Calculated properties

Li2CoSe2 (P-4m2) by PBEsol (remark: not the ground state) → conventional cell volume 94.57 Å³, number of atoms in the cell 5
Sc-Co-Ru-Ni compound Sc6CoRu3Ni2 (I4mm) by PBEsol → conventional cell volume (24 atoms) 371.1 Å³
LaIrSiN (P4/nmm) by HSEsol → conventional cell volume (Z = 2) 128.8 Å³
Ti2NbMoAl12 (Pmmm) by PBEsol → conventional cell volume (Z = 1) 246.1 Å³
hafnium ruthenium germanide (HfRuGe) (Pnma) by r2SCAN → conventional cell volume (12 atoms) 197.1 Å³
zinc lead arsenide (Zn2PbAs) (Pm) by PBE → conventional cell volume (Z = 1) 88.13 Å³, volume per atom 22.03 Å³
Ti4Pd2SiGe3 (Amm2) by PET-OMAD-S (machine-learned potential) → conventional cell volume (20 atoms) 303.3 Å³, volume per atom 15.16 Å³
PbGe2Si5 (Fmm2) by HSE06 → conventional cell volume (32 atoms) 724.6 Å³
AcPdSbH (P3m1) by r2SCAN → conventional cell volume 84.28 Å³, number of atoms in the cell 4, volume per atom 21.07 Å³
aluminum indium gallium nitride (AlInGa4N6) (Cm) by PBE → conventional cell volume 293.0 Å³, number of formula units Z 2
barium bismuth selenide (BaBiSe3) (Imma) by r2SCAN → conventional cell volume (Z = 4) 643.0 Å³
ordered Hg0.4Zn0.6Se0.2S0.4Te0.4 (Cm) by HSE06 → conventional cell volume 526.1 Å³, number of atoms in the cell 20
SiGe (P63/mmc) by PET-OMat-S (machine-learned potential) → conventional cell volume 73.68 Å³, number of formula units Z 2
TaW2MoS8 (P3m1) by PBE+D3(BJ) → conventional cell volume (Z = 1) 212.4 Å³
AlInSb2 (P-4m2) by PET-OMAD-S+D3(BJ) (machine-learned potential) → conventional cell volume 122.4 Å³, number of formula units Z 1, volume per atom 30.60 Å³
AuCu3-type YPd3 by MEAM (force field) → conventional cell volume 69.70 Å³, number of formula units Z 1, volume per atom 17.42 Å³
L12 VCo3 by LDA → conventional cell volume 40.64 Å³, number of atoms in the cell 4
zinc-blende GaP (F-43m) by WC → conventional cell volume 164.8 Å³, number of atoms in the cell 8
GeSi7 (Pm) by GFN1-xTB (tight binding) → conventional cell volume 178.4 Å³, number of formula units Z 1
Ba-Rh-Cu compound Ba2RhCu2 (R-3m) by HSE06 → conventional cell volume (hexagonal axes) 478.9 Å³, number of formula units Z 3
Nb3Co2RuSi3 (Amm2) by MACE-MPA-0 (machine-learned potential) → conventional cell volume (18 atoms) 249.7 Å³
Ti-Zr-Ni compound Ti2ZrNi (P4/mmm) by PET-OMat-S (machine-learned potential) → conventional cell volume (Z = 1) 66.74 Å³
Zr-Pt-Zn compound ZrPtZn (P-62m) by PET-OMAD-S (machine-learned potential) → conventional cell volume (9 atoms) 152.7 Å³
francium potassium bromide (Fr4KBr5) (I4/m) by r2SCAN+rVV10 → conventional cell volume (20 atoms) 937.0 Å³
Cu2ZnGeSe4 (I-4) by revTPSS → conventional cell volume 348.6 Å³, number of formula units Z 2
LaCo4Si (Cmmm) by r2SCAN → conventional cell volume (Z = 2) 176.9 Å³
CdAgCu (I4mm) by r2SCAN+D3(BJ)-ATM → conventional cell volume 96.06 Å³, number of formula units Z 2
Lu6TeO12 (R-3) by PBEsol → conventional cell volume (hexagonal axes) 725.1 Å³, number of formula units Z 3
BaCa3Rh6Cu2 (R3m) by HSE06 → conventional cell volume (hexagonal axes, 36 atoms) 646.4 Å³
TaNb2Mo2W6 (Cm) by PBEsol → conventional cell volume 352.9 Å³, number of atoms in the cell 22, volume per atom 16.04 Å³
MgZr3C (Pm-3m) by r2SCAN → conventional cell volume 97.12 Å³, number of formula units Z 1, volume per atom 19.42 Å³
Zr4Co4Sb3As (P-43m) by PBE → conventional cell volume 220.1 Å³, number of atoms in the cell 12